{"formula": "TaPd3Si2", "sg": "P4/mmm", "xc": "PET-MAD-S 1.6 (machine-learned potential)", "unit cell volume (6 atoms) [Å³]": 87.09, "volume per atom [Å³]": 14.51}
{"formula": "scheelite-type YVO4", "sg": "I41/a", "xc": "DFT (PBEsol)", "unit cell volume (24 atoms) [Å³]": 279.1}
{"formula": "AuIn2", "sg": "Fm-3m", "xc": "BLYP+SOC", "unit cell volume [Å³]": 330.9, "number of atoms in the cell": 12}
{"formula": "monoclinic GeI4", "sg": "C2/c", "xc": "rev-vdW-DF2", "unit cell volume [Å³]": 832.8, "number of formula units Z": 4, "volume per atom [Å³]": 41.64}
{"formula": "trigonal PdNi2", "sg": "P-3m1", "xc": "EAM (force field)", "unit cell volume [Å³]": 37.44, "number of formula units Z": 1}
{"formula": "monoclinic ordered Zr0.5Ti0.5O2", "sg": "C2", "xc": "rigid-ion Morse (force field)", "remark": "doubtful", "unit cell volume (12 atoms) [Å³]": 155.0}
{"formula": "trigonal Te", "sg": "P3121", "xc": "DFT (PBE)", "unit cell volume [Å³]": 105.3, "number of atoms in the cell": 3, "volume per atom [Å³]": 35.09}
{"formula": "rhombohedral PaTh3C4", "sg": "R-3m", "xc": "r²SCAN+rVV10", "unit cell volume (hexagonal axes, 24 atoms) [Å³]": 443.3}